First-principles data

crystal	space group	functional	V/N [Å³ per atom]
V2MoCrN4	P-6m2	MACE-MPA-0 (machine-learned potential)	9.1